Computed values

Calculations on Na2Ni(SeO4)2 (No. 2) with r²SCAN+U yield a magnetic polarization J of 0.13 T.

Calculations on CeNiTeO6 (No. 102) with r²SCAN+U yield a bulk modulus K of 155 GPa.

With r²SCAN, we obtain for RbBiF6 (No. 132) an E_hull of 15 meV/atom, a cohesive energy per atom of 3.42 eV per atom, a theoretical density of 4.40 g cm⁻³ and a DFT+SOC formation energy of -2.318 eV per atom.

Calculations on NbB2 (No. 194) with PET-OMat-S (machine-learned potential) yield a lowest ω_opt(Γ) (< 0 if imaginary) of 109.6 cm⁻¹.

With r²SCAN, we obtain for Pt3Bi2S2 (No. 12) a plasma frequency of 3.19 eV, a Fermi-surface rms average of vF of 6.20 ×10⁵ m/s, a ρλ of 30.9 ×10⁻¹⁶ Ω m², a lowest plasma frequency ωp of 2.48 eV, a ħω_p (max) of 3.76 eV and a resistivity–mean free path product along the best axis of 22.6 ×10⁻¹⁶ Ω m².

Calculations on Mg30ZnNbO32 (P4/mmm) with r²SCAN yield a me* of 0.37 m_0.

With r²SCAN + SOC, we obtain for p-type carriers in RbSc5Te8 (No. 12) (remark: The undoped crystal's own electrons and holes change the coefficient by 10 μV/K or more up to 10¹⁹ per cm³ at 600 K and up to 10¹⁹ at 900 K, and the second set's often at heavier doping and lower temperature too. Those values hang on the gap, and on giving electrons and holes the same relaxation time. r2SCAN usually makes a gap too narrow. HSE06 gives these bands a gap of 0.71 eV) a 600 K Seebeck coefficient when doped to 1e+18 carriers per cubic centimeter of 210 μV/K, a 600 K Seebeck coefficient when doped to 1e+19 carriers per cubic centimeter of 282 μV/K, a 600 K Seebeck coefficient when doped to 1e+20 carriers per cubic centimeter of 142 μV/K and a 600 K Seebeck coefficient when doped to 1e+21 carriers per cubic centimeter of 33 μV/K.

Calculations on ScSeS (No. 12) (T = 600 K) with r²SCAN yield a frequency ω at which the normalized cumulative κL reaches 50% of 60 cm⁻¹ and a frequency ω at which the normalized cumulative κL reaches 90% of 169 cm⁻¹.

Calculations on AgMgInSe3 (No. 8) with HSE06 + SOC yield a S (undoped, τ ∝ 1/DOS, 900 K) of -652 μV/K.

With r²SCAN+U, we obtain for CaGe2VO7 (C2) a Ge quadrupolar coupling constant CQ (absolute value) of 35.7 MHz, a max. NQR freq. (Ge) of 5.75 MHz, a Vzz(V) of 2.99 ×10²¹ V/m², a vanadium electric field gradient (EFG) asymmetry parameter of 0.03, a V quadrupolar coupling constant CQ (absolute value) of 3.77 MHz and a max. NQR freq. (V) of 0.807 MHz.

With r²SCAN+rVV10, we obtain for an InSe(0001) [P63/mmc]/cubic GaAs(111)B junction a W_sep of 0.342 J/m², a shortest interfacial contact distance of 2.53 Å and an interfacial dipole of -0.561 eV.

Calculations on SrZn2AlSn (No. 107) with r²SCAN yield an average interband ε₂ between 800 and 2500 nm of 24.

Calculations on Sc3Si2 (P4/mbm) with r²SCAN yield a bare Drude plasma energy of 2.68 eV, a minimum Drude plasma frequency over polarization directions of 2.27 eV, a ħω of the lowest plasmon of 15.63 eV, a solar absorptance αs (opaque) of 50 %, a VLT (10 nm film) of 24 % and a hyperbolic bandwidth of 0.00 eV.

With r²SCAN+rVV10, we obtain for a film of tetragonal InGaAs2(100) [zincblende (110)] on tetragonal AlInP2(100) [zincblende (110)], fit 2 (remark: not checked against measurements) a valence band lineup (film measured from the substrate) of 0.75 eV and a conduction band lineup (film measured from the substrate) of -0.82 eV.

With PET-MAD-S 1.6 (machine-learned potential), we obtain for In5GaAlN7 (No. 160) (under uniaxial strain of -1.5% in the [0001] direction, other dimensions fixed) an elastic strain energy of 3.435 meV/atom and a σ_uniaxial (tensile > 0) of -6.447 GPa.

With vdW-DF-cx, we obtain for Sn2Se3 (R-3m) (remark: doubtful: it includes the strain energy of another functional's geometry) a ΔHf of -0.42 eV per atom.

Calculations on ordered Ta0.8Nb0.2W (No. 123) with r²SCAN (remark: metallic, and in good metals electrons carry most of the heat) yield a B/G of 3.54, a vl of 4.51 km s⁻¹, a transverse sound velocity of 2.04 km s⁻¹, an average sound velocity of 2.30 km s⁻¹, a Debye temperature TD of 268 K and a glass limit of κ_lat of 0.73 W/mK.

With r²SCAN+SOC, we obtain for ScHfAu4Si2 (No. 38) (-2.4% (001) biaxial strain, out-of-plane dimension fixed) an electronic density of states near the Fermi level (within about 0.2 eV) of 0.248 states/eV per atom.

Calculations on rock-salt AlP with DFT-LDA yield an electronic density of states near the Fermi level (within about 0.2 eV) of 0.346 states/eV per atom and a Fermi velocity averaged over the Fermi surface of 6.530 10⁵ m/s.

Calculations on Sn in Cu at 600 K with r²SCAN yield a free energy change per solute atom on segregation from the bulk to grain boundaries of -0.607 eV, a minimum segregation energy of -1.01 eV and a solute misfit volume of 10.6 Å³.

With r²SCAN, we obtain for CaZn8 (No. 139) a V/N of 16.2 Å³ per atom.

With r²SCAN, we obtain for SrHfO3 (No. 63) (remark: has imaginary modes) an optical permittivity ε_opt of 4.08, a refractive index (RI) of 2.02, a refractive index anisotropy (Δn) of 0.017, an electronic zero-frequency reflectivity R(0) of 0.114, a high-frequency polarizability α∞ of 8.27 Å³ per formula unit and a highest infrared-active longitudinal optical mode frequency of 722 cm⁻¹.

With r²SCAN, we obtain for a (110)-oriented surface of Sc2Si9B36C (No. 8) (B-terminated, with Sc beneath, from the bulk band edges) a surface electron affinity χ of 4.07 eV.

With r²SCAN+U+rVV10, we obtain for CsMo2Br7 (No. 141) a magnetic moment per atom of 0.00 Bohr magnetons per atom.